Simulation summary

Within SCAN+rVV10, calcite LuBO3 [R-3c] is found to have a cell volume (hexagonal axes) of 333.7 Å³ and a number of formula units Z of 6.
Hf3Mn5Zn2 [Amm2] was studied in GGA-PBEsol (remark: doubtful), where its cell volume V equals 281.1 Å³, its number of formula units Z equals 2 and its volume per atom equals 14.06 Å³.
NaTl-type LiAl was studied in r²SCAN, where its unit cell volume (Z = 8) equals 256.8 Å³.
ZrTa3N3 [P63mc] was studied in r²SCAN, where its volume of the unit cell equals 170.1 Å³ and its number of formula units Z equals 2.
Au7Pt [I4/mmm] was studied in BEEF-vdW, where its unit cell volume (16 atoms) equals 291.6 Å³.
Within HSE06, Na2HfTeO6 [P21/c] is found to have a unit-cell volume (20 atoms) of 235.6 Å³.
Zn3SiGe2C3S3 [P31c] was studied in GGA-PBEsol, where its unit-cell volume equals 350.1 Å³, its number of atoms in the cell equals 24 and its volume per atom equals 14.59 Å³.
Within r²SCAN, Tl2ReI6 [Fm-3m] is found to have a unit cell volume of 1411 Å³ and a number of atoms in the cell of 36.
niggliite (PtSn) was studied in AM05, where its cell volume V equals 80.97 Å³ and its number of formula units Z equals 2.
Within GGA-PBEsol, TaRh [Cmcm] is found to have a unit-cell volume (Z = 4) of 126.0 Å³.
SrS2 [Immm] was studied in SevenNet-l3i5 (machine-learned potential), where its unit cell volume (Z = 2) equals 160.4 Å³.
Within PET-OMat-S (machine-learned potential), Sn3Zn2Te5 [R-3m] is found to have a cell volume V (hexagonal axes) of 872.5 Å³ and a number of formula units Z of 3.
Within PET-OMat-S (machine-learned potential), Co5Cu [P-6m2] is found to have a unit cell volume of 65.88 Å³ and a number of atoms in the cell of 6.
Within r²SCAN, RbTlCdF4 [I4mm] is found to have a unit cell volume of 267.1 Å³ and a number of atoms in the cell of 14.
Within r²SCAN, CeCo4B4 [P42/nmc] is found to have a unit cell volume (18 atoms) of 177.7 Å³.
Within GGA-PBE, MgZnS2 [P41212] is found to have a unit cell volume of 361.9 Å³, a number of formula units Z of 4 and a volume per atom of 22.62 Å³.
Within GGA-PBEsol, M-fergusonite LuNbO4 is found to have a unit-cell volume (24 atoms) of 280.0 Å³ and a volume per atom of 11.67 Å³.
PdAu2SiSe4 [Ibam] was studied in r2SCAN+rVV10, where its unit cell volume equals 769.0 Å³, its number of formula units Z equals 4 and its volume per atom equals 24.03 Å³.
Within GGA-PBEsol, Hf3ZrO8 [I-42m] is found to have a cell volume (24 atoms) of 263.7 Å³ and a volume per atom of 10.99 Å³.
SrPbO3 [Pm-3m] was studied in GGA-PBEsol, where its cell volume equals 75.82 Å³ and its number of atoms in the cell equals 5.
LiO8 [C2] was studied in HSE06 (remark: doubtful: it relaxed to a cell whose proportions differ from the given one's by over 8%), where its volume of the conventional unit cell equals 193.8 Å³ and its number of formula units Z equals 2.
Within LDA, Zn4SeTe3 [Pm] is found to have a conventional cell volume of 207.3 Å³ and a number of formula units Z of 1.
Within r2SCAN0, ScAg2 [I4/mmm] is found to have a conventional cell volume (Z = 2) of 111.1 Å³.
Within r²SCAN, MnFeCo2 [P4/mmm] is found to have a unit cell volume of 46.16 Å³ and a number of formula units Z of 1.
Within r2SCAN+rVV10, NiVO3 [P-1] is found to have a unit cell volume of 96.00 Å³ and a number of formula units Z of 2.
Rb3K2AuSb2 [R-3m] was studied in PET-OMAD-S (machine-learned potential), where its cell volume V (hexagonal axes, Z = 3) equals 899.1 Å³ and its volume per atom equals 37.46 Å³.
Within r²SCAN, MgZnAl2As2Te2 [P-421m] is found to have a unit cell volume of 427.2 Å³ and a number of formula units Z of 2.
Within r²SCAN, B2 LiMg [Pm-3m] is found to have a conventional cell volume of 40.64 Å³ and a number of atoms in the cell of 2.
TaW3C [P4/mmm] was studied in r²SCAN, where its unit-cell volume (Z = 1) equals 71.90 Å³.
weberite-type Na2Te2O7 was studied in r2SCAN+rVV10, where its unit cell volume equals 542.1 Å³ and its number of atoms in the cell equals 44.
InGa2B2Bi5 [R3m] was studied in BEEF-vdW, where its unit-cell volume (hexagonal axes) equals 914.1 Å³ and its number of formula units Z equals 3.
Within PET-OMAD-S (machine-learned potential), SnPbGeSi [Pmm2] is found to have a cell volume V (Z = 3) of 349.1 Å³.